## Ru2PtNiSi4 (Amm2)
PET-OMat-S (machine-learned potential) results
unit cell volume: 212.6 Å³
number of formula units Z: 2
volume per atom: 13.29 Å³

## CaMoS4 (C2/m)
r2SCAN results
unit cell volume: 677.5 Å³
number of atoms in the cell: 24
volume per atom: 28.23 Å³

## SrAl2S4 (I422)
r2SCAN results
unit cell volume (14 atoms): 330.9 Å³

## Pd3Sn (Fm-3m)
r2SCAN results
unit cell volume (16 atoms): 258.2 Å³
volume per atom: 16.14 Å³